{"formula": "alpha-MoTe2", "case": "+3.6% shear strain between [11-20] and [0001]", "xc": "vdW-DF-cx", "strain energy [meV/atom]": 2.345, "shear stress τ [GPa]": 0.790}
{"formula": "alpha-PbCsCl3", "case": "+3% uniaxial strain along [110], other dimensions held", "xc": "PBEsol", "strain energy [meV/atom]": 3.286, "tension-positive uniaxial stress [GPa]": 1.068}
{"formula": "AlPS3Se", "sg": "No. 1", "case": "+1.6% biaxial strain in the (001) plane, other dimensions held", "xc": "PET-OMat-S+D3(BJ) (machine-learned potential)", "strain energy [meV/atom]": 1.719, "average in-plane normal stress (+ tensile, − compressive) [GPa]": 0.745}
{"formula": "ZnCN2", "sg": "No. 166", "case": "-2.4% biaxial strain in the (11-20) plane", "xc": "PET-MAD-S 1.6 (machine-learned potential)", "strain energy [meV/atom]": 10.50, "average in-plane normal stress (+ tensile, − compressive) [GPa]": -6.769}
{"formula": "c-BN", "case": "+2.4% uniaxial strain along [001]", "xc": "PET-OMAD-S (machine-learned potential)", "strain energy [meV/atom]": 6.698, "tension-positive uniaxial stress [GPa]": 15.46}
{"formula": "TiMoGeC3", "sg": "P3m1", "case": "+0.8% biaxial strain in the (0001) plane", "xc": "HISS", "strain energy [meV/atom]": 2.150, "average in-plane normal stress (+ tensile, − compressive) [GPa]": 3.509}
{"formula": "tetragonal zircon VBiO4", "case": "+4.5% uniaxial strain along [001]", "xc": "PET-OMAD-S (machine-learned potential)", "strain energy [meV/atom]": 16.18, "tension-positive uniaxial stress [GPa]": 7.675}
{"formula": "YBaF5", "sg": "No. 123", "case": "-0.75% biaxial strain in the (001) plane", "xc": "r2SCAN+D3(BJ)", "strain energy [meV/atom]": 1.023, "average in-plane normal stress (+ tensile, − compressive) [GPa]": -1.582}